Calculated properties

Crystal & Symmetry & System & Functional & Remark & ΔHf [eV/atom] & measured \\
\hline
Sr2HgO2I2 & C2/m & - & r2SCAN+rVV10 & - & -2.01 & - \\
Mn(OH)3 & P1, triclinic & - & r2SCAN+rVV10 & - & -1.42 & Mn(OH)3 (phase not stated): formation enthalpy -212 kcal/mol (298 K) \\
HfZr2O & C2221 & - & r2SCAN & - & -1.49 & - \\
α-GeTe & - & - & r2SCAN & - & -0.03 & formation enthalpy -32.64 kJ/mol (298 K) \\
Cs2NiAs2 & Cmcm, orthorhombic & - & r2SCAN+rVV10 & - & -0.56 & - \\
CsInO & C2/m, monoclinic & - & r2SCAN+rVV10 & - & -1.29 & - \\
Cs2Ag2SnS4 & P42/mcm, tetragonal & - & r2SCAN & - & -0.77 & - \\
Na2InSb & I4/mmm & - & r2SCAN & - & -0.30 & - \\
CaSc3O5 & C2/m, monoclinic & - & PBE & - & -3.26 & - \\
LuAgTe2 & P3m1, trigonal & - & r2SCAN & - & -0.99 & - \\
AgLiTa2O6 & Cmmm & - & PW91 & doubtful: it includes the strain energy of another functional's geometry & -2.33 & - \\
Li2BaAg2S3 & P-4m2, tetragonal & - & HSE06 & - & -1.15 & - \\
HgZn2S2Te & P3m1, trigonal & - & PBEsol & - & -0.41 & - \\
AgMo & P4/nmm & - & MS2 & - & 0.43 & - \\
TlRa2TaO6 & Fm-3m, cubic & - & r2SCAN & - & -2.61 & - \\
CsBi2BS5 & P21/m & - & r2SCAN+rVV10 & - & -0.71 & - \\
TiW7 & Im-3m & - & rVV10 & - & -0.06 & - \\
Heusler TiRu2Al & Fm-3m, cubic & - & r2SCAN & - & -0.84 & - \\
Mn6Co6BP5 & P21/m, monoclinic & - & r2SCAN & - & -0.57 & - \\
BaSrThO4 & Cmc21, orthorhombic & - & r2SCAN & - & -3.34 & - \\
Li4YbAs2 & R-3m, rhombohedral & - & r2SCAN+rVV10 & - & -0.97 & - \\
MnAl2O4 & Imma, orthorhombic & - & r2SCAN+U+rVV10 & - & -2.90 & MnAl2O4 (Fd-3m): formation enthalpy -2104.6 kJ/mol (298 K) \\
Na3Fe4O8 & P1, triclinic & - & r2SCAN+rVV10 & - & -1.68 & - \\
D024 HfPt3 & P63/mmc & - & r2SCAN & - & -1.15 & formation enthalpy -1.33 eV/atom (298 K) \\
Cd3PI3 & Pm, monoclinic & - & r2SCAN+rVV10 & - & -0.50 & - \\
NbWRhAl & P4mm, tetragonal & - & r2SCAN+SOC & doubtful: it includes the strain energy of another functional's geometry & -0.29 & - \\
NbBeSi & P63/mmc, hexagonal & - & r2SCAN & - & -0.44 & - \\
Ti2Cd & I4/mmm, tetragonal & - & r2SCAN & - & -0.09 & - \\
SrMg6P2 & P4/mmm, tetragonal & - & r2SCAN & - & -0.43 & - \\
ThCoAsN & P4/nmm, tetragonal & - & r2SCAN & - & -1.23 & - \\
La2CoSi3 & P6/mmm, hexagonal & - & r2SCAN & - & -0.74 & - \\
AgPO3 & P21/c, monoclinic & without spin polarization & r2SCAN+rVV10 & - & -1.68 & - \\